At the r2SCAN level, TiVAg (I4/mmm) shows a R(450 nm) of 60 %, a R(550 nm) of 61 %, a R(633 nm) of 59 % and a R(650 nm) of 60 %.
At the r2SCAN+rVV10 level, C10H17NO3 (P2_1) shows a hole effective mass along a of 3.5 m_0 and a hole effective mass along b of 37 m_0.
At the PBEsol0 level, Na incorporated on the Mg sublattice (Na_Mg) in magnesium gallium oxide (MgGa4O7) (C2/c) (sublattice concentration 1/4) shows a calculated widest gap in the density of states around EF of 3.511 eV, a calculated electronic gap between occupied and empty levels of 0.913 eV, a net magnetic moment of the simulation cell (spin only) of 1 μ_B and a maximum site-projected spin moment of 0.336 μ_B.
According to TM, Cd incorporated on the Mg sublattice (Cd_Mg) in spinel magnesium orthogermanate (sublattice concentration 1/16) (remark: doubtful: it includes the strain energy of another functional's geometry) has a substitution energy of 4.3 eV.
According to r2SCAN with spin–orbit coupling, mobile holes (h⁺) in Zn3SeS2 (Cc) has a maximum S²σ/τ at 300 K for abs(S) ≥ 100 μV/K of 11 ×10¹⁰ W/(m K² s).
According to r2SCAN, LaIr2Al3 (Cmcm) has a R(450 nm) of 42 %, a R(550 nm) of 49 %, a R(633 nm) of 57 % and a R(650 nm) of 57 %.
At the r2SCAN+rVV10 level, C8H16O4 (I4) shows a carbon 2p occupation number per atom of 2.8, a barycentre of the filled part of the C 2p band referenced to the valence band edge Ev of -4.22 eV, a hydrogen 1s occupation number per atom of 0.7, a barycentre of the filled part of the H 1s band referenced to the valence band edge Ev of -4.18 eV, an oxygen 2p occupation number per atom of 4.5 and a barycentre of the filled part of the O 2p band referenced to the valence band edge Ev of -2.89 eV.
According to rVV10, TaMo3Se7Te (P3m1) (under 4.5 GPa) has a lowest optical-branch frequency at the BZ center (negative for an imaginary mode) of 21.59 cm^-1.
At the r2SCAN level, the (100) surface of BaBi3O4SeI (C2/m) shows a surface ionization energy of 5.5 eV.
According to PBEsol, Ag3ReF7 (Cm) (remark: doubtful) has a maximum site-projected spin moment of 1.598 μ_B.
At the r2SCAN level, C-type terbium sesquioxide shows an average Bader volume of Tb of 14.5 Å³ and an average Bader volume of O of 15.7 Å³.
According to r2SCAN, potassium sodium rhodium fluoride (K3Na2RhF9) (C2/m) has a net magnetic moment μ of 0.0 μB/atom.
According to HSE06 with spin–orbit coupling, negative charge carriers (e⁻) in CdSiAsP (Cc) has a maximum power factor per unit relaxation time (PF/τ) at 300 K of 12 ×10¹⁰ W/(m K² s), a maximum power factor per unit relaxation time (PF/τ) at 600 K of 42 ×10¹⁰ W/(m K² s) and a maximum power factor per unit relaxation time (PF/τ) at 900 K of 76 ×10¹⁰ W/(m K² s).
At the r2SCAN shifted to the HSE06 gap level, M'-fergusonite erbium tantalate shows a refractive index n (λ → ∞) of 2.04, an ε∞ of 4.16, a refractive index at 589 nm of 2.07, an optical anisotropy Δn in the long-wavelength limit of 0.108, a birefringence (λ = 589 nm) of 0.117 and an Abbe's number of 44.
At the r2SCAN+rVV10 level, cubic SrZrO3 (100)/MgO (100) shows a work of interfacial separation of 1.98 J/m2, a minimum interfacial distance of 2.19 Å and an interfacial dipole shift of -0.44 eV.
At the r2SCAN with HSE06 band edges level, interstitial Mg (Mg_i) in β-magnesium molybdate (C2/m) (under the most favorable growth conditions for the defect) (remark: further charges may be stable) shows a formation energy for EF in the middle of the band gap of 0.89 eV.